Q: What does HSE06 give for monoclinic Cu2CdGeTe2Se2 (C2)?
A: The volume of the unit cell is 416.7 Å³, the number of formula units Z is 2 and the volume per atom is 26.04 Å³.

Q: What does HSE06 give for orthorhombic Nb3Mo (Immm)?
A: The volume of the unit cell (Z = 2) is 137.2 Å³ and the volume per atom is 17.15 Å³.

Q: What does PBEsol give for tetragonal W2C (I4/mcm)?
A: The volume of the unit cell is 141.1 Å³ and the number of formula units Z is 4.

Q: What does HSE06 give for tetragonal TaFeRh2 (P4/mmm) (remark: doubtful)?
A: The volume of the unit cell (4 atoms) is 57.27 Å³ and the volume per atom is 14.32 Å³.

Q: What does PBE give for monoclinic MoBeB2 (C2/m)?
A: The volume of the unit cell (8 atoms) is 69.44 Å³.

Task: estimate the HSE06 result for monoclinic Rb2CaZn2Se4 (C2/m).
Answer: volume of the unit cell (18 atoms) 514.9 Å³ and volume per atom 28.61 Å³

Q: What does LDA give for monoclinic Ti5Al2 (C2/m)?
A: The volume of the unit cell is 219.5 Å³ and the number of atoms in the cell is 14.

Q: What does r2SCAN give for triclinic CdSbP (P1)?
A: The volume of the unit cell (6 atoms) is 161.1 Å³.